First-principles data

Within r2SCAN, RhHfLa [P4/nmm, #129] is found to have an electrons per atom (filled shells, La 5d) of 2.3, a band centre from the Fermi level (filled shells, La 5d) of -1.61 eV, an electrons per atom (filled shells, La 4f) of 0.1, a band centre from the Fermi level (filled shells, La 4f) of -1.78 eV, an electrons per atom (filled shells, Hf 5d) of 2.8 and a band centre from the Fermi level (filled shells, Hf 5d) of -2.22 eV.
Within r²SCAN+rVV10, InGaCl4 [Pnma] is found to have an electrons per atom (filled shells, In 5s) of 2.0, a band centre from the valence band top (filled shells, In 5s) of -1.54 eV, an electrons per atom (filled shells, In 5p) of 0.6, an electrons per atom (filled shells, Ga 4s) of 0.8, a band centre from the valence band top (filled shells, Ga 4s) of -8.61 eV and an electrons per atom (filled shells, Ga 4p) of 1.5.
Within r²SCAN+rVV10, PbO [Imm2, #44] is found to have an electrons per atom (filled shells, Pb 6s) of 1.7, a band centre from the valence band top (filled shells, Pb 6s) of -6.24 eV, an electrons per atom (filled shells, Pb 6p) of 1.2, a band centre from the valence band top (filled shells, Pb 6p) of -2.85 eV, an electrons per atom (filled shells, O 2p) of 4.9 and a band centre from the valence band top (filled shells, O 2p) of -2.48 eV.
PdRh<sub>3</sub>Ca<sub>2</sub>Sb<sub>4</sub> [P-4m2, #115] was studied in r2SCAN, where its electrons per atom (filled shells, Rh 4d) equals 8.6, its band centre from the Fermi level (filled shells, Rh 4d) equals -2.64 eV, its electrons per atom (filled shells, Pd 4d) equals 9.4, its band centre from the Fermi level (filled shells, Pd 4d) equals -3.47 eV, its electrons per atom (filled shells, Sb 5s) equals 1.6 and its band centre from the Fermi level (filled shells, Sb 5s) equals -10.14 eV.